DFT results

When Mn<sub>2</sub>BaP<sub>2</sub> in P-3m1, No. 164 is calculated with DFT (r2SCAN) (remark: doubtful: it relaxed to a cell whose proportions differ from the given one's by over 8%), the ΔE<sub>f</sub> is -0.83 eV per atom.
We ran DFT (r2SCAN) on Y<sub>4</sub>C<sub>2</sub>TeS in P-6m2, No. 187 and found that its wavelength of the dip in reflectivity is 410 nm and its reflectance at the dip is 22 %.
When Bi<sub>2</sub>Rh<sub>2</sub>Y in Pmmn, No. 59 is calculated with DFT (r2SCAN), the imaginary part of the dielectric constant due to interband transitions at 0.5 eV is 38, the imaginary part of the dielectric constant due to interband transitions at 0.75 eV is 33, the imaginary part of the dielectric constant due to interband transitions at 1 eV is 31, the imaginary part of the dielectric constant due to interband transitions at 1.25 eV is 24, the imaginary part of the dielectric constant due to interband transitions at 1.5 eV is 25 and the imaginary part of the dielectric constant due to interband transitions at 2 eV is 20.
When Zn<sub>5</sub>PtCa<sub>2</sub> in Cmcm, No. 63 is calculated with DFT (r2SCAN), the imaginary part of the dielectric constant due to interband transitions at 3 eV is 7.1 and the imaginary part of the dielectric constant due to interband transitions at 5 eV is 4.3.
We ran DFT (r2SCAN) on Al<sub>2</sub>ScCON in R3m, No. 160 and found that its bulk modulus B is 193 GPa.
When CrTeS in P3m1, No. 156 (T = 600 K) is calculated with r2SCAN+rVV10, the median velocity of phonons carrying heat along the worst-conducting direction is 1.2 km/s and the κ-weighted median phonon lifetime for transport along the least conductive direction is 19 ps.
We ran QSGW on Cd<sub>2</sub>Si<sub>2</sub>As<sub>3</sub>P in C2, No. 5 and found that its QSGW direct band gap is 2.02 eV.
When RuCrCuO<sub>6</sub> in P-31c, No. 163 is calculated with hybrid DFT (HSE06), the theoretical direct band gap is 0.46 eV.
When GeTe in Pnma, No. 62 is calculated with r2SCAN+rVV10 and r2SCAN, the Froehlich coupling parameter of the electron polaron is 0.199, the polaron binding energy E<sub>pol</sub> (electron) is 4.1 meV, the effective mass of the electron polaron is 0.23 m0, the hole–LO-phonon Fröhlich coupling α<sub>h</sub> is 0.180, the hole-polaron binding energy E<sub>b</sub> is 3.6 meV and the polaronic hole mass is 0.24 m0.
We ran r2SCAN+rVV10 on a Li(110)/ZrSiO<sub>4</sub>(100) (zircon type) stack (remark: this method failed its lab check) and found that its interfacial cleavage energy is 1.09 J/m^2, its metal–substrate work of adhesion W<sub>a</sub> (not exceeding 2σ_metal) is 1.09 J/m^2 and its contact angle (CA) is 7 degrees.
When GaMg on an amorphous SiO<sub>2</sub> substrate is calculated with r2SCAN with HSE06 band edges (remark: a learned potential made the glass; doubtful), the hole injection barrier is 5.579 eV.
When CaKBr<sub>3</sub> in Pnma, No. 62 is calculated with r2SCAN+rVV10, the ⟨V<sub>Bader</sub>⟩(K) is 21.9 Å^3, the ⟨V<sub>Bader</sub>⟩(Ca) is 13.6 Å^3 and the ⟨V<sub>Bader</sub>⟩(Br) is 42.2 Å^3.
When holes in AuYGe in P6<sub>3</sub>mc, No. 186 is calculated with r2SCAN with spin–orbit coupling (remark: The undoped crystal's own electrons and holes change the coefficient by 10 μV/K or more up to 10²⁰ per cm³ at 300 K, up to 10²⁰ at 600 K and up to 10²⁰ at 900 K, and the second set's often at heavier doping and lower temperature too. Those values, of which some even have their sign reversed, hang on the overlap, and on giving electrons and holes the same relaxation time. r2SCAN can close a real gap. HSE06 gives these bands no gap), the thermopower S with 1e+18 carriers/cm³ at 600 K is -17 uV/K, the thermopower S with 1e+19 carriers/cm³ at 600 K is -16 uV/K, the thermopower S with 1e+20 carriers/cm³ at 600 K is -2 uV/K and the thermopower S with 1e+21 carriers/cm³ at 600 K is 29 uV/K.
When C<sub>8</sub>H<sub>11</sub>Cl<sub>2</sub>CuN<sub>2</sub> in P-1, No. 2 is calculated with r2SCAN+rVV10, the elastic stiffness constant C<sub>44</sub> is 11.0 GPa, the elastic stiffness constant C<sub>55</sub> is 9.7 GPa, the elastic stiffness constant C<sub>66</sub> is 11.4 GPa, the elastic stiffness constant C<sub>14</sub> is -3.2 GPa, the elastic stiffness constant C<sub>15</sub> is -1.1 GPa and the elastic stiffness constant C<sub>16</sub> is 6.5 GPa.
When holes in InBr<sub>3</sub> in C2/m, No. 12 is calculated with HSE06 with spin–orbit coupling, the thermopower S with 1e+18 carriers/cm³ at 900 K is 832 uV/K, the thermopower S with 1e+19 carriers/cm³ at 900 K is 633 uV/K, the thermopower S with 1e+20 carriers/cm³ at 900 K is 435 uV/K and the thermopower S with 1e+21 carriers/cm³ at 900 K is 236 uV/K.
When C<sub>4</sub>H<sub>8</sub>ClCuOS in P2<sub>1</sub>/c, No. 14 is calculated with r2SCAN+rVV10, the ⟨V<sub>Bader</sub>⟩(Cu) is 14.2 Å^3, the ⟨V<sub>Bader</sub>⟩(H) is 5.9 Å^3, the ⟨V<sub>Bader</sub>⟩(C) is 8.1 Å^3, the ⟨V<sub>Bader</sub>⟩(O) is 13.7 Å^3, the ⟨V<sub>Bader</sub>⟩(S) is 18.4 Å^3 and the ⟨V<sub>Bader</sub>⟩(Cl) is 28.8 Å^3.